Calculated properties

Ba2Co2ClF7 (space group P2_1/m, No. 11) by r2SCAN+U -> vibrational free energy at 50 K 39 meV atom⁻¹, vibrational free energy at 100 K 36 meV atom⁻¹, vibrational free energy at 200 K 20 meV atom⁻¹, vibrational free energy at 298 K -6 meV atom⁻¹, vibrational free energy at 600 K -126 meV atom⁻¹, vibrational free energy at 1000 K -345 meV atom⁻¹
Li2TaNbO6 (space group P4mm), electrons by HSE06+SOC -> (S²σ/τ)_max at T = 300 K 13 ×10¹⁰ W/(m K² s), (S²σ/τ)_max at T = 600 K 27 ×10¹⁰ W/(m K² s), (S²σ/τ)_max at T = 900 K 41 ×10¹⁰ W/(m K² s)
CaAg4As2 (space group R-3m, No. 166) by r2SCAN -> bulk modulus B 69 GPa
LaTh3N4 (space group Cmmm, No. 65) by r2SCAN+rVV10 -> ρ 10.62 g/cc, signed distance to the hull of all other phases (positive above) 6 meV atom⁻¹, crystal binding energy relative to isolated atoms 7.09 eV atom⁻¹, DOS at the Fermi level 0.37 per eV per atom
ordered AlSb0.5P0.5 (space group I-42d, No. 122) by Boltzmann equation in r2SCAN+rVV10 -> coherence fraction κ_C/(κ_P + κ_C) at 300 K from r2SCAN BTE calculations 0.47 %, lattice thermal conductivity anisotropy ratio κ_max/κ_min at 300 K (BTE, r2SCAN) 1.08, worst-direction phonon thermal conductivity k_ph at 300 K (Boltzmann transport, r2SCAN) 30.18 W/(m K), mean phonon Γ/ω at 300 K (r2SCAN BTE) 0.41 %, isotropic average of the lattice thermal conductivity tensor at 300 K (Boltzmann transport, r2SCAN meta-GGA) 31.76 W/(m K)
LaBiO2Te (space group I4mm, No. 107), T = 300 K by r2SCAN -> median v_g (heat carriers, highest-κ direction) 1.4 km/s, median τ of heat-carrying phonons along the κ_max direction 2.3 ps
(100)-oriented Ta2PtSe7 surface (space group C2/m, No. 12) by r2SCAN+rVV10 -> surface energy γ 0.2 J/m^2
Ca2MnO3 (space group Immm), +3.6% uniaxial strain along [010], other dimensions held by LDA -> magnetic moment per atom 0.0 μ_B/atom
MgGa2GeN4 (space group I-42m), Ce on Mg's site by r2SCAN with HSE06 band edges (remark: further charges may be stable) -> zero-phonon transition energy for electron capture by the q = +2 defect 1.81 eV, E_rel (e⁻ capture at q = +2) 0.43 eV, luminescence band maximum for radiative capture of an electron by the defect with charge +2 1.39 eV
CoPd3 (space group Pm-3m, No. 221), double counting: fixed, kelvin: 600 by PBEsol+DMFT at 600 K with a fixed double counting -> magnetic-ion contribution to the states at the poorer edge of the DMFT gap (0 if there is no gap or a wide band sets it) 0.00 %
Y7Fe2Te2 (space group Imm2, No. 44) by r2SCAN -> bulk modulus B 57 GPa
graftonite Fe3(PO4)2 (space group P2_1/c, No. 14) by r2SCAN+U -> effective mass of conduction electrons along a direction inclined 4° to the reciprocal lattice vector a* 0.62 m_e, b-axis electron effective mass 0.65 m_e, effective electron mass at 4° to the c direction 0.77 m_e
ordered Bi2Se1.5S1.5 (space group Pmc2_1, No. 26), interstitial H by HSE06 (remark: further charges may be stable) -> (+/−) charge transition level above the VBM 1.59 eV, (+/−) charge transition level below the CBM 0.09 eV
K4Be3O5 (space group C2/c, No. 15) by r2SCAN -> second-order elastic constant C44 20.9 GPa, second-order elastic constant C55 17.9 GPa, second-order elastic constant C66 22.8 GPa, second-order elastic constant C15 0.1 GPa, second-order elastic constant C25 3.8 GPa, second-order elastic constant C35 0.5 GPa
PbHg2ZnTe4 (space group R3m, No. 160) by LAK -> calculated lowest direct band-gap energy E_dir 0.477 eV
MnTiN2 (space group Pnma, No. 62) by r2SCAN+SOC -> anisotropy constant K 0.16 MJ/m³, magnetocrystalline energy 0.045 meV per magnetic atom
TaWSi (space group Pnma, No. 62) by r2SCAN -> plasma frequency 4.14 eV, root-mean-square Fermi velocity 4.31 ×10⁵ m/s, resistivity–mean free path product (ρλ) 13.4 ×10⁻¹⁶ Ω m², lowest plasma frequency ω_p 3.58 eV, Drude plasma energy (maximum over directions) 4.95 eV, best-axis ρλ 9.96 ×10⁻¹⁶ Ω m²
Li2MoCl6 (space group R-3, No. 148) by HSE06 -> calculated E_g (monolayer) 1.46 eV
chalcopyrite CuGaSe2 (space group I-42d) by r2SCAN -> energy required to separate the solid into free neutral atoms 3.52 eV atom⁻¹ [experiment: cohesive energy 3.456 eV per atom (heat of atomization)]
ScPd6Si4 (space group P-6m2) by r2SCAN -> real part of the dielectric constant at a wavelength of 633 nm 2.3, imaginary relative permittivity (2nk) at 633 nm 17
C13H14Cl2N2Pb (space group P21/m), (001) surface, ending in 2 H over 2 H and Cl, from the bulk band edges by HSE06 -> surface EA 2.0 eV
rocksalt SrTe, Sb on the Te site, in the growth regime where the defect forms most readily by r2SCAN+rVV10 with HSE06 band edges -> formation energy at the VBM for charge state +3 1.35 eV, formation energy at the VBM for charge state +2 1.09 eV, formation energy at the VBM for charge state +1 0.65 eV, formation energy at the VBM for charge state 0 0.93 eV, formation energy at the VBM for charge state -1 1.84 eV
Ba2BiInSe5 (space group Cmc21), Mg on In's site, in the growth that favours it most by r2SCAN+rVV10 with HSE06 band edges (remark: further charges may be stable) -> formation energy at the VBM for charge state +1 0.39 eV, formation energy at the VBM for charge state -1 0.88 eV
TiTaO4 (space group Cmmm) by r2SCAN+U -> average QTAIM atomic volume of Ti 8.2 Å^3, average QTAIM atomic volume of Ta 9.1 Å^3, average QTAIM atomic volume of O 12.9 Å^3